DFT results

[DFT-r2SCAN] orthorhombic plutonium gallium antimonide PuGaSb2 in No. 20 (remark: the crystal is unstable): exothermicity of the reaction with Mg(s) = 0.69 eV per Mg atom